Calculated properties

## CsLaTe2O8 (P-3m1)
DFT-r2SCAN results
volume of the unit cell (12 atoms): 277.7 Å³